RuPt2Al3 (P4/mmm) by PBEsol => density of states within about 0.4 eV of the Fermi level 0.249 states/eV per atom, highest zone-centre vibration of the computed cell 410.5 cm⁻¹
monoclinic YSbSe$_3$ (P2$_1$/m) by r²SCAN+rVV10 and r²SCAN => strongest infrared line 163 cm-1, strongest infrared line's intensity 397 km/mol, total infrared intensity 1597 km/mol, highest polar longitudinal frequency 230 cm-1
rhombohedral MgHfAs$_2$ (R$\bar{3}$m) by PBEsol => volume 20 Å³ per atom
glassy Si$_{0.75}$La$_{0.25}$O$_{0.46}$N$_{0.94}$ by r²SCAN+rVV10 (remark: a learned potential made the glass; this method failed its lab check; its conductivities tend to be low) => Allen-Feldman thermal conductivity at 300 K 0.827 W/(m K), thermal diffusivity at 300 K 0.414 mm²/s
triclinic CuNi$_9$O$_{10}$ (P$\bar{1}$) by a test of r²SCAN+U's magnetic order (no splitting calculated) (remark: not an altermagnet) => mean altermagnetic splitting in HSE06 0.000 eV
tetragonal KMgP(001) (P4/nmm), terminated by K over P, from the bulk band edges by r²SCAN => surface electron affinity -0.3 eV
tetragonal Ca$_2$Pt$_3$CuAs$_4$ (P$\bar{4}$m2) by r²SCAN => electrons per atom (filled shells, As 4p) 3.8, band centre from the Fermi level (filled shells, As 4p) -4.21 eV
monoclinic ZrO$_2$, $\mathrm{Ti_{Zr}}$-$\mathrm{Si_{Zr}}$ associate by r²SCAN (remark: some electrons of Si_Zr–Ti_Zr(-2) may be the host's own; some electrons of Si_Zr–Ti_Zr(-3) may be the host's own) => transition level above valence band (-2/-3) 4.25 eV
orthorhombic CaAu$_2$GeS$_4$ (I222) by r²SCAN+rVV10 (remark: elastically unstable) => density 5.72 g/cm³
Sr6ZrO8 (Fm-3m), +3% uniaxial strain along [111] by vdW-DF3-opt2 => theoretical band gap 3.6 eV
trigonal Cs$_2$MnF$_6$ (P$\bar{3}$m1), +1% biaxial strain parallel to (0001) by r²SCAN => net moment 0.3 μB per atom
orthorhombic Ag$_3$SBr (Cmcm) by r²SCAN => electrons per atom (filled shells, Ag 4d) 9.9, band centre from the valence band top (filled shells, Ag 4d) -3.23 eV, electrons per atom (filled shells, S 3p) 5.0, band centre from the valence band top (filled shells, S 3p) -3.41 eV, electrons per atom (filled shells, Br 4p) 5.6, band centre from the valence band top (filled shells, Br 4p) -2.88 eV
Rb3UF7 (Cm, No. 8) by r²SCAN+U => net moment 0.2 μB per atom
La2Ni3Zn (Fmmm) by r²SCAN => shear modulus 11 GPa, Young's modulus 31 GPa
tetragonal La$_2$Ni$_4$PdGe$_3$ (P$\bar{4}$m2) by r²SCAN => energy of formation -0.6 eV per atom
Li2MgC2O6 (R-3) by r²SCAN => energy of formation -2.1 eV per atom